beta-manganese(IV) oxide [P42/mnm, tetragonal] / GW (G₀W₀@r2SCAN) / quasiparticle weight at valence top: 0.68 / quasiparticle weight at conduction bottom: 0.68